Simulation summary

AM05 predicts that Co2RuAl3 (P4/mmm) has a volume of the conventional unit cell of 71.65 Å³ and a number of atoms in the cell of 6.
r²SCAN predicts that Ru2CoPt4Cu (P4/mmm) has a volume of the conventional unit cell (8 atoms) of 113.1 Å³.
r²SCAN gives Ba2IrO6 (Fm-3m) a volume of the conventional unit cell of 545.5 Å³ and a number of atoms in the cell of 36.
DFT-LDA gives Zn2SSe (P-4m2) a volume of the conventional unit cell of 79.78 Å³ and a number of formula units Z of 1.
vdW-DF3-opt1 gives GaB3N2As2 (P-6m2) a volume of the conventional unit cell of 134.5 Å³ and a number of atoms in the cell of 8.
WC gives Rb4SnO4 (P-1) a volume of the conventional unit cell of 397.7 Å³, a number of formula units Z of 2 and a volume per atom of 22.09 Å³.
DFT-LDA gives wurtzite InP (P63mc) a volume of the conventional unit cell (4 atoms) of 98.28 Å³ and a volume per atom of 24.57 Å³.
revPBE predicts that CoNiPCl (P3m1) has a volume of the conventional unit cell of 65.82 Å³, a number of formula units Z of 1 and a volume per atom of 16.46 Å³.